Crystal & Space group & Theory & Result \\
\hline
beta-Sr2SiO4 & P21/c & r²SCAN & coefficient of thermal expansion (CTE) in the a direction at 300 K 4.8 ppm/K; axial thermal expansivity (1/b)(db/dT) at 300 K 10.2 ppm/K; coefficient of thermal expansion (CTE) in the c direction at 300 K 27.0 ppm/K \\
Zr2ON2 & Cc, #9 & r²SCAN & electron effective mass m_n* (density of states) 5.0 mₑ; N_C (300 K) 2.8e+20 per cm³; energy separation to the next conduction band 0.21 eV; hole effective mass 1.9 mₑ; m*_DOS,h 4.5 mₑ; VB effective density of states at 300 K 2.4e+20 per cm³ \\
Th5AsS4 & Immm, #71 & r²SCAN & real permittivity ε′ at 633 nm -9.0; imaginary dielectric function ε_2(633 nm) 5.2 \\
NbNiB & C2/m, #12 & r²SCAN & mean net atomic charge of Nb from Bader analysis 1.33 e; mean net atomic charge of Ni from Bader analysis -0.43 e; mean net atomic charge of B from Bader analysis -0.91 e \\
ordered Sc0.5Al0.5N & R-3m, #166 & GGA-PBEsol & harmonic mean of the directional hole effective masses 0.442 mₑ; shear modulus (VRH average) 166.7 GPa; isotropic Young's modulus in the Voigt–Reuss–Hill (VRH) scheme 403.4 GPa; C11 469.3 GPa; C12 128.4 GPa \\
BaPtSn4 & Cmcm, #63 & r²SCAN & density of states at the Fermi level 0.46 per eV per atom \\
C6H4CuN6O2 & P21/m, #11 & r2SCAN with spin–orbit coupling & orbital moment per Cu atom for M ∥ [1 0 −0.49] 0.021 μ_B; Cu orbital magnetic moment (spin quantization axis along b) 0.024 μ_B \\
VRh4Zn2Ga & P4/mmm & r²SCAN & ω_p 3.09 eV; v_F,rms 4.03 ×10⁵ m/s; resistivity–mean free path product (ρλ) 22.2 ×10⁻¹⁶ Ω m²; ħω_p,min 2.90 eV; max. plasma freq. 3.44 eV; ρ_0λ along the best axis 17.4 ×10⁻¹⁶ Ω m² \\